First-principles data

r2SCAN meta-GGA predicts that trigonal yttrium oxide carbodiimide (space group P-3m1, #164) (at 300 K) has a lattice thermal conductivity κL of an individual 100 nm crystallite along the a axis of 8.5 W/(m·K), a phonon thermal conductivity in the b direction inside one 100 nm grain of 8.5 W/(m·K) and a phonon thermal conductivity in the c direction inside one 100 nm grain of 4.3 W/(m·K).